rhombohedral LaGaO3 (R-3c) by derived from the RPA on the volume (on PBEsol's orbitals) → density (RPA) 7.21 g/cm³; vs measured: LaGaO3 (perovskite, Pnma): density 7.208 g/cm³ (from unit-cell volume)